{"compound": "gamma-CuBr", "space_group": "F-43m, No. 216", "method": "derived from VASP (r2SCAN) and from the RPA on formation and cohesion (on r2SCAN's orbitals)", "shift in formation energy E_f on going from DFT to RPA [eV/atom]": -0.12}